Simulation summary

Crystal	System	Functional	Lowest zone-centre optic mode frequency (negative when imaginary) [cm⁻¹]
ZrGa2-type TiAl2	under biaxial strain of -1% in the (100) plane	PBEsol	218.8